Crystal  Symmetry  Case  Functional  Remark  Result
(001) orthorhombic SrCa2O3 surface  #71  -  r²SCAN  -  E_surf 0.69 J/m2
monoclinic Sc3O3N  #11  -  r²SCAN  -  me* along a 0.31 m_0; electron m* (∥ b) 0.34 m_0
Mo/InGaP2 (001) interface  -  -  r2SCAN with HSE06 band edges  this method failed a lab check: a barrier's change between two contacts on one III–V crystal; this method failed a lab check: a barrier's change between two nitrides or other such compounds on Si or Ge  ΦBn 0.99 eV; ΦBp 0.74 eV
tetragonal Zr12AlSn3  #123  -  r²SCAN  -  mean Bader effective charge QB of Zr 0.53 e; mean Bader effective charge QB of Al -1.27 e; mean Bader effective charge QB of Sn -1.69 e
monoclinic Pd5Pt  #12  -  r²SCAN  -  Pd-site μ_spin magnitude (incl. SOC) 0.29 μ_B; Pt-site μ_spin magnitude (incl. SOC) 0.35 μ_B; total spin moment (SOC included) 1.69 μB per formula unit
monoclinic La2AuZn2  #12  -  r²SCAN  -  real part of the relative permittivity at 633 nm -8.8; imaginary permittivity ε″ at 633 nm 16
LaRh0.233Pt0.767  #63  random alloy  r²SCAN  -  formation energy from the elements -1.16 eV/atom
tetragonal Hf2Zr2O  #123  -  PBEsol  -  mean atomic volume 17.9 Å³ per atom